DFT results

[r²SCAN+rVV10] AuVSe3 (P-1) (remark: the magnetic order is undecided): maximum local magnetic moment = 1.52 μ_B, magnetic polarization J = 0.10 T, unsigned degree of spin polarisation at EF = 23 %
[r2SCAN] Ag4AlBa (P-6m2, no. 187): ρλ along the worst axis = 22.9 ×10⁻¹⁶ Ω m²
[r2SCAN] ordered In0.5Ga0.5Sn3 (P4/mmm, no. 123): unscreened free-carrier plasma energy ħω_p = 9.09 eV, smallest principal value of unscreened ħω_p = 8.97 eV, lowest plasmon energy = 13.03 eV, −ε′/ε″ (633 nm) = 1.3, absorptance averaged over the solar spectrum in the opaque limit = 12 %, visible light transmittance of a 10 nm film = 10 %
[MACE-MPA-0 (machine-learned potential)] BaCd3O4 (Cmmm, no. 65): GH = 21.81 GPa, Hill-averaged Young's modulus = 57.94 GPa, ω_max(Γ) of the simulation cell = 492.6 1/cm, Voigt-Reuss-Hill Poisson ratio ν_VRH = 0.328, isotropic aggregate VP = 3.827 km s⁻¹, transverse sound velocity vt of the polycrystalline aggregate = 1.934 km s⁻¹
[r2SCAN] AlBiO6Te (P-31c, no. 163): computed direct gap Eg,dir with spin-orbit coupling included = 2.79 eV
[r2SCAN] AlRh5Sc4 (P4/mmm, no. 123): shear modulus of elasticity = 70.6 GPa, Young's modulus = 185 GPa, Poisson's ratio = 0.31, density = 7.55 g/cm^3, inverse volume compressibility = 161 GPa, universal elastic anisotropy index = 0.06
[vdW-DF-C09] C2H6Se6 (P21/c, no. 14): computed minimum direct band gap = 0.542 eV
[r2SCAN] Al3Hf3IrSi2 (P-62m, no. 189): ρλ along the worst axis = 31.2 ×10⁻¹⁶ Ω m²
[r²SCAN+U] Ni2TiO4 (Fd-3m), (110) surface: surface energy σ = 1.7 J/m²
[PBEsol] wurtzite AlSb (P63mc, no. 186): lowest optical phonon frequency at Γ (imaginary shown as negative) = 44.20 1/cm, lattice thermal conductivity (κxx + κyy + κzz)/3 at 300 K = 32.31 W/(m K), phonon thermal conductivity perpendicular to the c-axis at 300 K = 32.16 W/(m K), lattice thermal conductivity parallel to c (300 K) = 32.62 W/(m K), average lattice thermal conductivity of the isotopically pure crystal at 300 K = 32.94 W/(m K) [experiment: AlSb (F-43m): thermal conductivity = 0.56 W/(cm K), or 56 W/(m K); AlSb (cubic, F-43m): thermal conductivity = 0.57 W/(cm K) (300 K); AlSb (sphalerite, F-43m): thermal conductivity = 60 W/(m K) (300 K)]
[r2SCAN] orthorhombic Nb2Ni4O9 (Pbcn, no. 60), Nb(3d) photoemission peak, reference: niobium, in space group 229: core-level binding energy referenced to the VBM = 205.35 eV, core-electron binding energy shift (ΔCEBE) = 3.05 eV, initial-state shift = 1.64 eV, final-state contribution to the core-level shift = 1.41 eV
[r²SCAN+rVV10] Ba3Sc2O5I2 (I4/mmm): E_hull = 8 meV per atom, E_coh = 5.87 eV per atom, density = 5.48 g/cm^3, energy of formation including the spin-orbit interaction = -3.173 eV per atom
[HSE06] Fe5W3 (P4/mmm, no. 123): transverse sound velocity vt of the polycrystalline aggregate = 2.646 km s⁻¹, θD from elastic constants = 370.1 K
[PBEsol] HfSnY (P4/nmm, no. 129): density = 8.57 g/cm^3, energy relative to competing phases = 15 meV per atom, density of states at the Fermi level = 0.76 per eV per atom
[r²SCAN+rVV10] C12H11IN2S (Cc): stiffness matrix element C46 = -2.8 GPa
[PET-MAD-S 1.6 (machine-learned potential)] ordered Ga0.6In0.4As0.8Sb0.2 (Cm, no. 8): lowest optical phonon frequency at Γ (imaginary shown as negative) = 51.53 1/cm
[r2SCAN] AcCoH6 (R-3m, no. 166): mean atoms-in-molecules (AIM) basin volume for Ac = 22.6 Å^3, mean atoms-in-molecules (AIM) basin volume for Co = 11.0 Å^3, mean atoms-in-molecules (AIM) basin volume for H = 6.8 Å^3
[BLYP] cubic In2O3: high-frequency dielectric constant = 5.16 [experiment: electronic permittivity = 4.5]
[r²SCAN+rVV10] K2NaNpBr6 (P21/c): Np-projected spin moment magnitude from a calculation with spin-orbit coupling = 3.63 μ_B, total spin magnetic moment with spin-orbit coupling = 3.88 μB per formula unit
[r²SCAN+rVV10] anti-K2NiF4-type Ba4Bi2O(001) surface, Ba-terminated, with Bi beneath: displacement of surface barium atoms away from the middle of the slab = 0.00 angstrom
[r²SCAN+rVV10] C4H6CdClN2O4P (P-1): CB effective mass mn* within the layers = 9.6 m0, electron DOS effective mass = 11 m0, CB effective density of states at 300 K = 9.2e+20 cm^-3, energy difference between the first and second conduction bands = 0.08 eV, hole eff. mass = 3.6 m0, intralayer hole effective mass = 2.6 m0
[LDA] Al2Fe3Si4 (Cmcm, no. 63): magnetic moment per atom = 0.0 μ_B/atom
[r2SCAN] Pt5Ta (C2/m, no. 12): stiffness matrix element C44 = 144 GPa, stiffness matrix element C55 = 88.5 GPa, stiffness matrix element C66 = 119 GPa, stiffness matrix element C15 = 11.2 GPa, stiffness matrix element C25 = 0.4 GPa, stiffness matrix element C35 = -21.7 GPa
[r2SCAN] CaLaP2Pd2 (P-3m1, no. 164): absorption cross section per unit volume of a small sphere in water from 400 to 700 nm = 17 μm²/μm³, absorption cross section per unit volume of a small sphere in water from 700 to 1350 nm = 9.0 μm²/μm³